First-principles data

According to r2SCAN, TaCu2NaS4 (Ama2, orthorhombic) has an energy above hull of 28 meV/atom, a cohesive energy of 4.48 eV/atom, a density of 3.96 g/cm³ and a formation energy with spin-orbit coupling of -0.902 eV/atom.